First-principles data

r2SCAN+U predicts that V2O3F3 [P1] has a calculated band-gap energy of 1.50 eV.
r2SCAN+rVV10 gives orthorhombic zirconium tritelluride [Cmcm] a layer thickness between outermost atomic planes of 6.78 Å, a basal spacing of the crystal of 10.27 Å and a minimum interatomic separation between neighbouring layers of 4.03 Å.
r2SCAN + spin-orbit coupling gives electrons in defect chalcopyrite HgGa2Te4 [I-4] (remark: The undoped crystal's own electrons and holes change the coefficient by 10 μV/K or more up to 10¹⁸ per cm³ at 900 K, and the second set's often at heavier doping and lower temperature too. Those values hang on the gap, and on giving electrons and holes the same relaxation time. r2SCAN usually makes a gap too narrow. HSE06 gives these bands a gap of 1.25 eV) a 600 K Seebeck coefficient when doped to 1e+18 carriers per cubic centimeter of -498 μV K⁻¹, a 600 K Seebeck coefficient when doped to 1e+19 carriers per cubic centimeter of -304 μV K⁻¹, a 600 K Seebeck coefficient when doped to 1e+20 carriers per cubic centimeter of -139 μV K⁻¹ and a 600 K Seebeck coefficient when doped to 1e+21 carriers per cubic centimeter of -52 μV K⁻¹.
HSE06 + spin-orbit coupling gives NaCl-type cadmium selenide a thermoelectric power of the undoped crystal at 300 K of -137 μV K⁻¹, a thermoelectric power of the undoped crystal at 600 K of -49 μV K⁻¹ and a thermoelectric power of the undoped crystal at 900 K of -26 μV K⁻¹.
r2SCAN, from the optical spectrum predicts that Zr3N2 [Immm] has a free-carrier plasma energy of 4.30 eV.
r2SCAN+rVV10 with HSE06 band edges predicts that H in an interstitial position in tetragonal ordered Mg0.75Cd0.25Te [P-4m2] (in the growth that favours it most) has an E_f(q = +1, EF = E_VBM) of 0.80 eV, an E_f(q = 0, EF = E_VBM) of 2.77 eV and an E_f(q = -1, EF = E_VBM) of 3.39 eV.
r2SCAN predicts that Cr2Ir [Fd-3m] has a DOS at the Fermi level of 0.63 per eV per atom.
r2SCAN with HSE06 band edges gives a Mg substitutional on Li in monoclinic lithium orthoniobate [P2/c] (site 2e at 0 0.63 0.25, in the growth that favours it most) an E_f(q = +1, EF = E_VBM) of -3.81 eV and an E_f(q = 0, EF = E_VBM) of 0.57 eV.
r2SCAN gives tetragonal Sc2MgAg [P4/mmm] a number of 3d electrons per scandium atom in filled states of 2.0, a scandium 3d band centre (filled states only, Fermi level at zero) of -1.28 eV, a number of 4d electrons per silver atom in filled states of 9.7 and a silver 4d band centre (filled states only, Fermi level at zero) of -5.34 eV.
r2SCAN predicts that a (110)-oriented η-Mo6Ni6C surface (no spin) has a surface energy γ of 2.98 J/m2.
HSE06 + spin-orbit coupling predicts that positive charge carriers (holes) in monoclinic PtGeSeS2 [C2/m] has a 900 K Seebeck coefficient when doped to 1e+18 carriers per cubic centimeter of 627 μV K⁻¹, a 900 K Seebeck coefficient when doped to 1e+19 carriers per cubic centimeter of 429 μV K⁻¹, a 900 K Seebeck coefficient when doped to 1e+20 carriers per cubic centimeter of 238 μV K⁻¹ and a 900 K Seebeck coefficient when doped to 1e+21 carriers per cubic centimeter of 91 μV K⁻¹.
r2SCAN+DMFT at 600 K with a fixed double counting gives HfMo2 [P63/mmc] a magnetic-ion character at the poorer band edge in DMFT, set to 0 if gapless or if a wide band determines the gap of 0.00 %.